Simulation summary

r2SCAN+rVV10 run on CsKPb2As2 in P3m1 finished: calculated smallest same-k valence-to-conduction gap with SOC = 0.45 eV
r2SCAN+rVV10 run on Tl2TiTeO6 in R3 finished: calculated smallest same-k valence-to-conduction gap with SOC = 1.36 eV